{"compound": "tetragonal ordered Mg0.5Cd0.5Se", "space_group": "P-4m2", "system": "(100) face, outermost layer MgSe, subsurface CdSe, from the bulk band edges", "method": "HSE", "surface electron affinity [eV]": 3.93}
{"compound": "rhombohedral Li4Mo3CrSi4B4P16", "space_group": "R3m", "system": "(01-15) face, without spin polarization", "method": "r²SCAN", "remark": "may be polar", "surface energy [J/m²]": 1.22}